At the r²SCAN+rVV10 level, a chemically disordered alloy of ZnSn0.625Ge0.375As2 [I-42d] shows a volume of 24 Å³ per atom.